DFT results

Ti₅SiAs₂ (Fmmm, no. 69); r2SCAN; cell volume (Z = 8): 995.8 Å³
InGaN₂ (Cm, no. 8); PET-OMAD-S (machine-learned potential); unit-cell volume: 213.8 Å³; number of formula units Z: 4
NaZnScSe3 (R3m); r2SCAN; cell volume (hexagonal axes): 414.4 Å³; number of formula units Z: 3; volume per atom: 23.02 Å³
CdFeO2 (Pmmm); PET-OMat-S (machine-learned potential) (remark: doubtful); cell volume (Z = 1): 49.39 Å³; volume per atom: 12.35 Å³
Ta₂Bi₂O (Cmmm, no. 65); r²SCAN+rVV10; cell volume (10 atoms): 254.2 Å³
SrCa4MgS6 (C2/m); PBEsol; unit cell volume: 535.2 Å³; number of formula units Z: 2; volume per atom: 22.30 Å³
Cu₂FeI₄ (I4̄2m, no. 121); HSE06; unit cell volume: 462.6 Å³; number of formula units Z: 2
TiPS (Immm, no. 71); MS0; conventional cell volume (12 atoms): 185.9 Å³; volume per atom: 15.49 Å³